Simulation summary

compound	space group	theory	result
tetragonal PdCuBiO	P4/nmm	MS-PBEl	unit cell volume 151.9 Å³; number of formula units Z 2
La2Ir3CuZn4	P-4m2	optPBE-vdW	volume of the unit cell 190.7 Å³; number of formula units Z 1; volume per atom 19.07 Å³
Mn3Co6Ga2Sn	P-3m1	MACE-MPA-0 (machine-learned potential)	unit cell volume 148.6 Å³; number of formula units Z 1
rhombohedral Al2Ti5N3	R-3m	DFT (r2SCAN)	unit-cell volume (hexagonal axes) 370.2 Å³; number of atoms in the cell 30